According to r²SCAN+rVV10, C15H18O3S (space group P2_1) has a principal EFG component V_zz at the S site of -1.27 ×10²¹ V/m², an EFG asymmetry (S) of 0.41, a S quadrupolar coupling magnitude of 2.13 MHz and a highest zero-field quadrupole resonance frequency of the S nuclei of 1.10 MHz.